Computed values

Calculations on BaPd<sub>5</sub> (P6/mmm, #191) with r²SCAN yield a D<sub>calc</sub> of 9.58 g cm⁻³, an energy relative to competing phases of -15 meV atom⁻¹, a cohesive energy of the solid of 4.12 eV atom⁻¹ and an electronic density of states at the Fermi level N(E<sub>F</sub>) of 0.91 per eV per atom. In experiments on it, the density is 9.66 g/cm³ (CaCu5 type, X-ray density, X-ray powder diffraction). Calculations on CaSn(BO<sub>3</sub>)<sub>2</sub> (R-3, #148) with r²SCAN yield a self-trapping energy for holes of 0.75 eV and a position of the hole polaron level relative to the valence band edge of 2.01 eV. Calculations on ordered Sn<sub>0.25</sub>Si<sub>0.75</sub>O<sub>2</sub> (C2, #5) with LDA yield a softest optical mode frequency at q = 0 (negative if unstable) of 85.87 cm^-1. With r²SCAN, we obtain for Ti2CGe MAX phase (P63/mmc) (-1.5% uniaxial strain along [0001]) an atomic volume of 13.2 Å³/atom. Calculations on WReB (P6<sub>2</sub>22, #180) (spin polarisation off) with r²SCAN yield a D<sub>calc</sub> of 17.79 g cm⁻³, a cohesive energy of the solid of 7.49 eV atom⁻¹ and an electronic density of states at the Fermi level N(E<sub>F</sub>) of 0.40 per eV per atom. With r²SCAN, we obtain for Ti3Ni3BeSi2 (P-62m) a bulk modulus B<sub>0</sub> of 179 GPa. Calculations on zinc-blende LiF (F-43m, #216) with r2SCAN+rVV10 yield a frequency of the softest optical mode at the Brillouin-zone center of 463 cm^-1, a maximum phonon frequency ω<sub>max</sub> at Γ (with NAC) of 688 cm^-1 and a mean wavenumber of the polar vibrational modes of 463 cm^-1. With HSE06, on the structure from r2SCAN, we obtain for BaHfF<sub>6</sub> (R-3, #148) an optical dielectric constant ε<sub>∞</sub> calculated with HSE06 of 2.31.